r²SCAN gives Co8PdPtNi4 (Pm, no. 6) (remark: another spin order may be lower) a magnetic moment of 18.27 μB/formula unit.